Computed values

* Ge23Se (P1), middle dopant–dopant configuration: r2SCAN shortest distance between the two Se atoms 3.616 Å